r2SCAN shifted to the HSE06 gap run on strontium orthoplumbate (Sr2PbO4) in Pbam finished: zero-frequency electronic refractive index = 2.04, optical permittivity ε_opt = 4.16, refractive index n (λ = 589 nm) = 2.13, double refraction at long wavelengths = 0.043, birefringence (λ = 589 nm) = 0.051, Abbe's number = 13
r2SCAN+rVV10 shifted to the HSE06 gap run on PbCs2GeBr6 in Fm-3m finished: zero-frequency electronic refractive index = 2.31, optical permittivity ε_opt = 5.32, refractive index n (λ = 589 nm) = 2.63, photon energy at which the direct absorption coefficient reaches 1 μm⁻¹ = 1.53 eV, calculated offset of the absorption onset above the band gap = 0.03 eV, photon energy at which the direct absorption coefficient reaches 10 μm⁻¹ = 2.43 eV
r2SCAN shifted to the HSE06 gap run on TlMnAuS2 in Cmme finished: zero-frequency electronic refractive index = 2.90, optical permittivity ε_opt = 8.40, refractive index n (λ = 589 nm) = 3.42, double refraction at long wavelengths = 0.200, birefringence (λ = 589 nm) = 0.310, photon energy at which the direct absorption coefficient reaches 1 μm⁻¹ = 1.59 eV
r2SCAN+rVV10 shifted to the HSE06 gap run on lithium samarium holmium telluride (Li2SmHoTe4) in P2/m finished: zero-frequency electronic refractive index = 2.79, optical permittivity ε_opt = 7.81, refractive index n (λ = 589 nm) = 3.22, double refraction at long wavelengths = 0.135, birefringence (λ = 589 nm) = 0.275, photon energy at which the direct absorption coefficient reaches 1 μm⁻¹ = 2.68 eV
r2SCAN+rVV10 shifted to the HSE06 gap run on MgCs2I3Br in Immm finished: zero-frequency electronic refractive index = 1.85, optical permittivity ε_opt = 3.42, refractive index n (λ = 589 nm) = 1.90, double refraction at long wavelengths = 0.034, birefringence (λ = 589 nm) = 0.042, Abbe's number = 25
r2SCAN shifted to the HSE06 gap run on cesium strontium plutonium oxide (Cs2SrPu3O12) in R-3m finished: zero-frequency electronic refractive index = 2.10, optical permittivity ε_opt = 4.42, refractive index n (λ = 589 nm) = 2.24, double refraction at long wavelengths = 0.115, birefringence (λ = 589 nm) = 0.256, photon energy at which the direct absorption coefficient reaches 1 μm⁻¹ = 2.73 eV
r2SCAN+U shifted to the HSE06 gap run on Na4Ni5O10 in P-1 finished: zero-frequency electronic refractive index = 2.41, optical permittivity ε_opt = 5.80, refractive index n (λ = 589 nm) = 2.92, double refraction at long wavelengths = 0.488, birefringence (λ = 589 nm) = 0.879, photon energy at which the direct absorption coefficient reaches 1 μm⁻¹ = 2.05 eV
r2SCAN shifted to the HSE06 gap run on CeRb2As2O6 in P-3m1 finished: zero-frequency electronic refractive index = 1.86, optical permittivity ε_opt = 3.44, refractive index n (λ = 589 nm) = 1.95, double refraction at long wavelengths = 0.165, birefringence (λ = 589 nm) = 0.211, Abbe's number = 9.3
r2SCAN shifted to the HSE06 gap + SOC run on ordered Sr0.5Ca0.5Te in P4/mmm finished: zero-frequency electronic refractive index = 2.38, optical permittivity ε_opt = 5.67, refractive index n (λ = 589 nm) = 2.57, double refraction at long wavelengths = 0.001, birefringence (λ = 589 nm) = 0.001, photon energy at which the direct absorption coefficient reaches 1 μm⁻¹ = 2.97 eV
r2SCAN shifted to the HSE06 gap run on lanthanum protactinium nitride (LaPa3N6) in P21/m finished: zero-frequency electronic refractive index = 2.94, optical permittivity ε_opt = 8.65, refractive index n (λ = 589 nm) = 3.29, double refraction at long wavelengths = 0.096, birefringence (λ = 589 nm) = 0.152, photon energy at which the direct absorption coefficient reaches 1 μm⁻¹ = 2.15 eV
r2SCAN+rVV10 shifted to the HSE06 gap run on C6H9ClN2O6P2 in P-1 finished: zero-frequency electronic refractive index = 1.75, optical permittivity ε_opt = 3.05, refractive index n (λ = 589 nm) = 1.79, double refraction at long wavelengths = 0.298, birefringence (λ = 589 nm) = 0.362, Abbe's number = 18
r2SCAN shifted to the HSE06 gap run on thallium cadmium neptunium oxide (Tl2CdNp3O12) in C2/m finished: zero-frequency electronic refractive index = 2.05, optical permittivity ε_opt = 4.21, refractive index n (λ = 589 nm) = 2.12, double refraction at long wavelengths = 0.029, birefringence (λ = 589 nm) = 0.062, Abbe's number = 19